Calculated properties

- Ba<sub>2</sub>ScReO<sub>6</sub> (Fm-3m): r2SCAN unit-cell volume (40 atoms) 544.4 Å³
- GeV2S5 (C2): r²SCAN+rVV10 unit-cell volume (128 atoms) 2641 Å³, volume per atom 20.63 Å³
- Ba<sub>2</sub>Mg<sub>6</sub>SnSi<sub>2</sub> (Cm): r2SCAN unit-cell volume 1194 Å³, number of atoms in the cell 44
- Np3ZrP4 (Cmmm): r2SCAN unit-cell volume 356.5 Å³, number of atoms in the cell 16, volume per atom 22.28 Å³
- Cs3MgInSn3 (P21/m): r2SCAN unit-cell volume 741.3 Å³, number of formula units Z 2
- Sc<sub>2</sub>InGaS<sub>6</sub> (Pm): r²SCAN+rVV10 unit-cell volume 236.2 Å³, number of formula units Z 1, volume per atom 23.62 Å³
- Ti<sub>6</sub>O<sub>2</sub>N (P-31m): r2SCAN unit-cell volume 109.0 Å³, number of formula units Z 1
- MoNS (R-3m): r²SCAN+rVV10 unit-cell volume (hexagonal axes) 242.6 Å³, number of formula units Z 6
- Si<sub>4</sub>CSn<sub>2</sub>Ge (P-4m2): r2SCAN unit-cell volume 165.9 Å³, number of formula units Z 1, volume per atom 20.74 Å³
- Ba<sub>3</sub>Ga<sub>2</sub>Sn<sub>4</sub> (C2/m): r2SCAN unit-cell volume 598.1 Å³, number of atoms in the cell 18, volume per atom 33.23 Å³
- Ba<sub>7</sub>ZnSn<sub>12</sub>O<sub>32</sub> (Cm): r²SCANh unit-cell volume 1670 Å³, number of formula units Z 2, volume per atom 16.06 Å³
- Ba<sub>2</sub>Pt<sub>2</sub>H (P-6m2): r2SCAN unit-cell volume (Z = 1) 135.2 Å³, volume per atom 27.04 Å³